Compound	Symmetry	Method	Remark	Result
MoCo3Si4	R3	DFT (LDA)	-	unit cell volume (hexagonal axes) 276.4 Å³; number of formula units Z 3
SeTeTi	P-6m2	PBE+D3(BJ)	-	unit cell volume 139.7 Å³; number of atoms in the cell 6; volume per atom 23.28 Å³
N10Zr9	R-3m	DFT (r2SCAN)	-	unit-cell volume (hexagonal axes, Z = 3) 685.7 Å³; volume per atom 12.03 Å³
Al3Fe2Pt	P4/mmm	PET-OMat-S (machine-learned potential)	-	cell volume V 75.94 Å³; number of atoms in the cell 6; volume per atom 12.66 Å³
SSe2TeZn4	Pm	PET-OMat-S (machine-learned potential)	-	unit cell volume 193.4 Å³; number of formula units Z 1
Hf2Si	R-3m	DFT-PBE	-	conventional cell volume (hexagonal axes) 188.7 Å³; number of atoms in the cell 9
AlGe2N3	Pmn21	r2SCAN+rVV10	-	cell volume V 151.9 Å³; number of formula units Z 2; volume per atom 12.66 Å³
BiCaFeO6Pb	F-43m	DFT-PBEsol	-	volume of the conventional unit cell (40 atoms) 528.1 Å³; volume per atom 13.20 Å³
normal spinel O4SnZn2	-	AM05	-	volume of the conventional unit cell (56 atoms) 652.3 Å³
Ag6La5Sr	Cmmm	DFT (r2SCAN)	-	unit-cell volume (24 atoms) 671.9 Å³; volume per atom 28.00 Å³
B2 MnZn	Pm-3m	DFT (r2SCAN)	not the ground state; doubtful	unit cell volume (2 atoms) 28.91 Å³
SeTeZr	P-3m1	BEEF-vdW	-	cell volume (Z = 2) 181.7 Å³